Calculated properties

Calculations on Sc₂ZnGe₃ (Amm2, No. 38) (no spin) with r²SCAN yield a heat of formation of -0.51 eV/atom.

Calculations on K₂TeI₄ (I4/mmm, No. 139) with r²SCAN yield a static εr of 8.0.